Simulation summary

Compound & Symmetry & Theory & Remark & Result \\
\hline
tetragonal RbCrTe & P4/nmm, No. 129 & r²SCAN+rVV10 & - & volume of the unit cell (Z = 2) 185.9 Å³ \\
rhombohedral V$_2$Ta$_3$Mo$_2$C$_7$ & R3m, No. 160 & SevenNet-l3i5 (machine-learned potential) & - & volume of the unit cell (hexagonal axes) 437.8 Å³; number of formula units Z 3 \\
monoclinic SrMoF$_5$ & C2/c, No. 15 & r²SCAN+U & - & volume of the unit cell (Z = 4) 433.4 Å³ \\
ZrIrSn & P-62m & r²SCAN+rVV10 & - & volume of the unit cell (Z = 3) 171.9 Å³ \\
orthorhombic PdNiGe$_2$ & Pmn2$_1$, No. 31 & PBEsol & - & volume of the unit cell (Z = 2) 116.3 Å³; volume per atom 14.54 Å³ \\
hexagonal HgIn$_3$ & P6$_3$/mmc, No. 194 & r²SCAN+rVV10 & - & volume of the unit cell (Z = 2) 202.5 Å³ \\
As₂OSeS & P1 & PBEsol & doubtful: the cells may differ in a second way, such as a distortion that only some of them made, so their differences needn't come from the stated change & volume of the unit cell (10 atoms) 203.6 Å³ \\
YSc2GaN4 & I4/mmm & PBEsol & - & volume of the unit cell 187.2 Å³; number of atoms in the cell 16; volume per atom 11.70 Å³ \\
Zn4SSePoTe & I-4 & PBEsol & - & volume of the unit cell 397.6 Å³; number of formula units Z 2 \\
monoclinic WAsO$_4$ & C2/m, No. 12 & r²SCAN+rVV10 & - & volume of the unit cell 331.0 Å³; number of formula units Z 4; volume per atom 13.79 Å³ \\
monoclinic TiNbS$_4$ & C2/m, No. 12 & SevenNet-0 (machine-learned potential) & - & volume of the unit cell (24 atoms) 549.7 Å³ \\
zinc-blende CdTe & F-43m & PBE+D3 & - & volume of the unit cell 275.0 Å³; number of atoms in the cell 8 \\
tetragonal PH$_4$Br & P4/nmm, No. 129 & HSE06+D3 & - & volume of the unit cell 157.0 Å³; number of atoms in the cell 12 \\
monoclinic La$_{11}$LuY$_{12}$O$_{24}$(O$_2$)$_{12}$ & Cm, No. 8 & r2SCAN & - & volume of the unit cell 2017 Å³; number of formula units Z 2; volume per atom 14.01 Å³ \\
B1 KBr & - & PBE & - & volume of the unit cell 301.5 Å³; number of formula units Z 4 \\
PbGa2Se2Te2 & Cccm & PET-OMAD-S (machine-learned potential) & - & volume of the unit cell (Z = 4) 796.6 Å³ \\